DFT results

Zn2P2S6 (space group C2/m)
functional: revTPSS
unit cell volume (Z = 2): 504.0 Å³
volume per atom: 25.20 Å³